Ni4Cu5 (space group P-3m1) was studied in r2SCAN+rVV10 (remark: the magnetic order is undecided), where its magnetic moment equals 0.00 μB/formula unit.